According to r²SCAN+rVV10, Zr<sub>2</sub>SnO<sub>5</sub> (space group Cmcm) has a cell volume of 489.6 Å³ and a number of formula units Z of 4. At the r2SCAN level, NiPtCu (space group I4mm) shows a cell volume (6 atoms) of 75.42 Å³ and a volume per atom of 12.57 Å³. At the PET-OMATPES (a learned potential that was trained on r²SCAN), at its own relaxed structure and not DFT's level, C14 NbFe<sub>2</sub> shows a cell volume (12 atoms) of 163.8 Å³. According to r2SCAN, Cs<sub>2</sub>MgCdAs<sub>2</sub> (space group P-4m2) has a cell volume of 189.0 Å³ and a number of formula units Z of 1. According to r2SCAN, Zn<sub>15</sub>PdTe<sub>15</sub> (space group Pmn2<sub>1</sub>) has a cell volume of 1737 Å³ and a number of atoms in the cell of 62. According to HSE06, ZnSnSb2 (space group R3m) has a cell volume (hexagonal axes, Z = 3) of 379.9 Å³. At the r²SCANh+SOC level, Rb<sub>2</sub>Au<sub>2</sub>SeTe (space group Amm2) shows a cell volume of 430.5 Å³, a number of formula units Z of 2 and a volume per atom of 35.88 Å³. According to r²SCAN+SOC, ScAu<sub>5</sub>Si (space group P4/mmm) has a cell volume of 125.1 Å³, a number of formula units Z of 1 and a volume per atom of 17.87 Å³. At the MACE-MPA-0 (machine-learned potential) level, Pb<sub>2</sub>FeNbO<sub>6</sub> (space group P4/mmm) shows a cell volume (10 atoms) of 133.7 Å³. At the rev-vdW-DF2 level, SnSSe (space group R3m) shows a cell volume (hexagonal axes, Z = 12) of 940.0 Å³ and a volume per atom of 26.11 Å³. At the PBE level, ScFe<sub>2</sub>Co (space group R-3m) shows a cell volume (hexagonal axes) of 494.3 Å³ and a number of formula units Z of 9. According to PET-OMAD-S (machine-learned potential), Pd<sub>2</sub>Al<sub>3</sub> (space group P6<sub>3</sub>/mmc) has a cell volume of 167.9 Å³, a number of atoms in the cell of 10 and a volume per atom of 16.79 Å³. According to r²SCAN+U, Ra2VSi2O7Br (space group P4bm) has a cell volume (26 atoms) of 417.6 Å³. At the r2SCAN level, Fe<sub>2</sub>TiAl (space group P4/mmm) shows a cell volume of 52.44 Å³ and a number of formula units Z of 1. At the LDA level, Pb<sub>6</sub>Se<sub>5</sub>Te (space group P-6m2) shows a cell volume (Z = 1) of 425.2 Å³. At the PBEsol level, ReMn<sub>2</sub>Ga (space group Fm-3m) shows a cell volume of 193.6 Å³, a number of atoms in the cell of 16 and a volume per atom of 12.10 Å³.